DFT results

- Rh3LaB2 (P6/mmm): BEEF-vdW conventional cell volume (6 atoms) 83.80 Å³, volume per atom 13.97 Å³
- Sr4CaCl10 (Immm): r2SCAN meta-GGA conventional cell volume 834.6 Å³, number of atoms in the cell 30
- CuCoZr2Ge2 (I-42d): r2SCAN meta-GGA conventional cell volume (Z = 4) 408.2 Å³
- Au2Ba (P6/mmm): DFT (PBEsol) conventional cell volume 81.69 Å³, number of atoms in the cell 3